{"compound": "Nb2VCr", "space_group": "Cmmm", "method": "MACE-MPA-0 (machine-learned potential)", "volume of the unit cell (Z = 2) [Å³]": 123.2}
{"compound": "Cu2GeTe2Se", "space_group": "Cc", "method": "r2SCAN+rVV10", "unit cell volume [Å³]": 591.4, "number of formula units Z": 4, "volume per atom [Å³]": 24.64}
{"compound": "CsHf2Se6", "space_group": "Immm", "method": "r2SCAN", "unit-cell volume (Z = 2) [Å³]": 476.3}
{"compound": "Ag2NiCl4", "space_group": "Cmmm", "method": "HSE06", "volume of the conventional unit cell (14 atoms) [Å³]": 330.5}
{"compound": "SnZn3O4", "space_group": "P3m1", "method": "PBEsol", "conventional cell volume (8 atoms) [Å³]": 105.8}
{"compound": "Na4Ra2SnAs4", "space_group": "P61", "method": "r2SCAN+rVV10", "cell volume V [Å³]": 2054, "number of formula units Z": 6}
{"compound": "Ni6Cu3GaSi2", "space_group": "P-3m1", "method": "r2SCAN", "cell volume (Z = 2) [Å³]": 262.8}
{"compound": "Ba3SrIn4O10", "space_group": "P42/mmc", "method": "r2SCAN", "volume of the conventional unit cell [Å³]": 573.5, "number of formula units Z": 2, "volume per atom [Å³]": 15.93}
{"compound": "Na3BP2", "space_group": "P21/c", "method": "r2SCAN+rVV10", "unit cell volume [Å³]": 539.3, "number of atoms in the cell": 24}
{"compound": "ZnGa2SiAs4", "space_group": "I-42m", "method": "HSE06", "conventional cell volume [Å³]": 356.8, "number of formula units Z": 2, "volume per atom [Å³]": 22.30}
{"compound": "Ge2SiS6", "space_group": "I-42d", "method": "r2SCAN+rVV10", "volume of the unit cell [Å³]": 819.4, "number of atoms in the cell": 36}
{"compound": "LaYTi2Se6", "space_group": "Fm-3m", "method": "PBEsol", "unit-cell volume (40 atoms) [Å³]": 924.3, "volume per atom [Å³]": 23.11}
{"compound": "PrNiGe", "space_group": "P4/nmm", "method": "PBEsol", "unit cell volume (Z = 2) [Å³]": 117.6}
{"compound": "Ni3Fe2Co", "space_group": "Amm2", "method": "MEAM (force field)", "unit cell volume (12 atoms) [Å³]": 136.5, "volume per atom [Å³]": 11.38}
{"compound": "NbIrPb", "space_group": "F-43m", "method": "r2SCANh", "unit-cell volume [Å³]": 246.7, "number of formula units Z": 4}
{"compound": "Sr2ZnGe3", "space_group": "Fmmm", "method": "r2SCAN", "unit cell volume [Å³]": 1178, "number of atoms in the cell": 48, "volume per atom [Å³]": 24.54}
{"compound": "ordered Hf0.5Ti0.5O2", "space_group": "I-4m2", "method": "PET-OMAD-S+D3(BJ) (machine-learned potential)", "volume of the unit cell [Å³]": 148.8, "number of atoms in the cell": 12, "volume per atom [Å³]": 12.40}
{"compound": "1T-NiTe2", "space_group": "P-3m1", "method": "r2SCAN+rVV10", "volume of the conventional unit cell (Z = 1) [Å³]": 68.07}
{"compound": "Cs2MgSiTe4", "space_group": "I-42m", "method": "PET-OMat-S (machine-learned potential)", "cell volume V [Å³]": 637.2, "number of formula units Z": 2}
{"compound": "H", "space_group": "I4/mmm", "method": "r2SCAN+D3(BJ)", "remark": "doubtful: two programs disagree under rVV10", "cell volume V (4 atoms) [Å³]": 51.56}
{"compound": "GaP", "method": "WC", "volume of the conventional unit cell (Z = 4) [Å³]": 164.4}
{"compound": "Na2MgPb", "space_group": "P63/mmc", "method": "PBE", "volume of the conventional unit cell [Å³]": 234.0, "number of atoms in the cell": 8}
{"compound": "MgZnS2", "space_group": "P-4m2", "method": "vdW-DF3-opt2", "unit-cell volume [Å³]": 84.39, "number of formula units Z": 1}
{"compound": "La4Ag3AuSi4", "space_group": "Imm2", "method": "r2SCAN", "unit cell volume (24 atoms) [Å³]": 566.1}